When Sc6AlGaN2 (Fm-3m) is calculated with DFT-LDA, the conventional cell volume is 642.9 Å³, the number of atoms in the cell is 40 and the volume per atom is 16.07 Å³.
We ran DFT (PBEsol) on LaPdZn2Al (Imm2) and found that its conventional cell volume (Z = 2) is 191.8 Å³ and its volume per atom is 19.18 Å³.
When Bi6MgO4(PO4)4 (P-1) is calculated with HSE06 hybrid DFT, the conventional cell volume is 425.6 Å³ and the number of formula units Z is 1.
We ran r²SCAN+SOC on TiRu2CN2 (P-3m1) and found that its conventional cell volume (Z = 1) is 59.29 Å³.
We ran DFT-LDA on hcp aluminum and found that its conventional cell volume is 31.96 Å³ and its number of atoms in the cell is 2.
When LaTiAs2 (R-3m) is calculated with r²SCAN+rVV10, the conventional cell volume (hexagonal axes, 12 atoms) is 269.3 Å³.
We ran r2SCAN meta-GGA on Ru8Ga (I4/mmm) and found that its conventional cell volume (18 atoms) is 247.2 Å³.
We ran r2SCAN meta-GGA on Mg3MoPd12 (P4/mmm) and found that its conventional cell volume is 241.6 Å³ and its number of atoms in the cell is 16.
When wurtzite boron arsenide (P63mc) is calculated with PET-OMat-S (machine-learned potential), the conventional cell volume is 56.01 Å³ and the number of formula units Z is 2.
We ran r2SCAN meta-GGA on ZrFeSn (F-43m) and found that its conventional cell volume (Z = 4) is 247.0 Å³.
When α-cristobalite silicon dioxide (P41212) is calculated with MACE-MPA-0 (machine-learned potential), the conventional cell volume (Z = 4) is 186.1 Å³.
When strontium dicarbide (SrC2) (P42/mnm) is calculated with rev-vdW-DF2, the conventional cell volume is 121.5 Å³ and the number of formula units Z is 2.